Cs2GeP4O13 (space group P-1) | DFT-r2SCAN | number of 5p electrons per cesium atom in filled states 6.0 | centroid of the occupied Cs 5p PDOS (E_VBM = 0) -5.29 eV | number of 4s electrons per germanium atom in filled states 0.6 | centroid of the occupied Ge 4s PDOS (E_VBM = 0) -9.60 eV | number of 4p electrons per germanium atom in filled states 1.0 | centroid of the occupied Ge 4p PDOS (E_VBM = 0) -6.52 eV
orthorhombic RuCeB2 (space group Pnma, no. 62) | DFT-r2SCAN | electronic DOS at the Fermi energy 0.21 per eV per atom